AlMgRbF6 in Imma, orthorhombic by r²SCAN → electron effective mass for density of states calculations 0.54 m_e, effective density of states for electrons at T = 300 K 9.9e+18 per cm³, splitting between the lowest and second-lowest conduction bands 2.67 eV, hole eff. mass 8.7 m_e, m_dh* 13 m_e, effective density of states for holes at T = 300 K 1.2e+21 per cm³
InGd2SbO7 in Imma, orthorhombic by r²SCAN → electron effective mass for density of states calculations 0.37 m_e, effective density of states for electrons at T = 300 K 5.6e+18 per cm³, spacing of the two lowest conduction bands in the spin channel of the CBM 1.05 eV, spin splitting between the conduction band edges 0.00 eV, hole eff. mass 1.3 m_e, m_dh* 1.6 m_e
PbSbO2I in Cmcm by r²SCAN → electron effective mass for density of states calculations 0.37 m_e, effective density of states for electrons at T = 300 K 5.6e+18 per cm³, splitting between the lowest and second-lowest conduction bands 0.11 eV, hole eff. mass 1.0 m_e, m_dh* 3.2 m_e, effective density of states for holes at T = 300 K 1.4e+20 per cm³
PuAg2Cs2Te4 in C2/m, monoclinic by r²SCAN+rVV10 → electron effective mass for density of states calculations 5.4 m_e, effective density of states for electrons at T = 300 K 3.2e+20 per cm³, spacing of the two lowest conduction bands in the spin channel of the CBM 0.00 eV, hole eff. mass 1.3 m_e, m_dh* 2.8 m_e, effective density of states for holes at T = 300 K 1.2e+20 per cm³
C11H9N3O2S in P21, monoclinic by r²SCAN+rVV10 → electron effective mass for density of states calculations 3.7 m_e, effective density of states for electrons at T = 300 K 1.8e+20 per cm³, splitting between the lowest and second-lowest conduction bands 0.06 eV, hole eff. mass 3.4 m_e, m_dh* 5.4 m_e, effective density of states for holes at T = 300 K 3.1e+20 per cm³
C8H24Cl2N2O in C2/c, monoclinic by r²SCAN+rVV10 → electron effective mass for density of states calculations 1.8 m_e, effective density of states for electrons at T = 300 K 6.1e+19 per cm³, splitting between the lowest and second-lowest conduction bands 0.17 eV, hole eff. mass 47 m_e, m_dh* 18 m_e, effective density of states for holes at T = 300 K 1.9e+21 per cm³
In(SH)S in Pmn21 by r²SCAN → electron effective mass for density of states calculations 0.21 m_e, effective density of states for electrons at T = 300 K 2.5e+18 per cm³, splitting between the lowest and second-lowest conduction bands 2.16 eV, hole eff. mass 1.4 m_e, m_dh* 2.2 m_e, effective density of states for holes at T = 300 K 8.2e+19 per cm³
C9H10ClNO in P-1, triclinic by r²SCAN+rVV10 → electron effective mass for density of states calculations 6.5 m_e, effective density of states for electrons at T = 300 K 4.2e+20 per cm³, splitting between the lowest and second-lowest conduction bands 0.31 eV, hole eff. mass 5.5 m_e, m_dh* 6.7 m_e, effective density of states for holes at T = 300 K 4.3e+20 per cm³